We ran r²SCAN on Al$_3$B$_2$P$_5$O$_{20}$ in P1, #1 and found that its unit cell volume (30 atoms) is 388.5 Å³. When NaCl-type BaS is calculated with GGA-PBE, the unit cell volume is 267.3 Å³, the number of atoms in the cell is 8 and the volume per atom is 33.41 Å³. We ran MACE-MPA-0 (machine-learned potential) on Ca$_2$PdAu$_3$In$_2$ in P3m1, #156 and found that its unit cell volume is 180.4 Å³ and its number of formula units Z is 1. When Hf$_2$ZrTaN in P4/mmm, #123 is calculated with r²SCAN, the unit cell volume is 88.60 Å³, the number of atoms in the cell is 5 and the volume per atom is 17.72 Å³. We ran LDA on BaRhIrSn$_2$ in P4/nmm, #129 and found that its unit cell volume (10 atoms) is 225.3 Å³ and its volume per atom is 22.53 Å³. We ran MS0 on NaSr$_2$LaTe$_4$ in P2/m, #10 and found that its unit cell volume (Z = 1) is 290.0 Å³. We ran GGA-PBEsol on Pd$_2$PtGe$_2$ in Cmc2$_1$, #36 and found that its unit cell volume is 310.5 Å³ and its number of formula units Z is 4. We ran GGA-PBEsol on ScGaN$_2$ in R$\bar{3}$m, #166 and found that its unit cell volume (hexagonal axes) is 246.7 Å³ and its number of atoms in the cell is 24. When SiO$_2$ in I4$_1$/amd, #141 is calculated with PBE+D3, the unit cell volume is 105.6 Å³ and the number of formula units Z is 4. We ran HSE on Ge in R$\bar{3}$m, #166 (remark: doubtful) and found that its unit cell volume (hexagonal axes, 3 atoms) is 57.16 Å³. When Sn6SSe5 in C2/m is calculated with r²SCAN, the unit cell volume is 643.6 Å³, the number of formula units Z is 2 and the volume per atom is 26.82 Å³. When Zr$_6$CoGa$_2$ in P$\bar{6}$2m, #189 is calculated with r²SCAN, the unit cell volume is 178.6 Å³ and the number of formula units Z is 1.